Simulation summary

crystal; space group; system; method; result
tetragonal Ba4CuO4; P4/nmm; -; r²SCAN; enthalpy of formation -2.42 eV/atom
pseudowollastonite-type SrGeO3; -; n-type carriers; HSE06 with spin–orbit coupling; "Seebeck coefficient at 300 K and a carrier concentration of 1e+18 cm⁻³ -389 μV K⁻¹; Seebeck coefficient at 300 K and a carrier concentration of 1e+19 cm⁻³ -200 μV K⁻¹; Seebeck coefficient at 300 K and a carrier concentration of 1e+20 cm⁻³ -62 μV K⁻¹"